Simulation summary

| Formula | Symmetry | Method | Calculated bandgap [eV] |
|---|---|---|---|
| Cd2HgTe3 | Cmc21, No. 36 | r2SCAN+rVV10 | 0.66 |
| Ga2InScN4 | P2/m, No. 10 | PBEsol | 0.77 |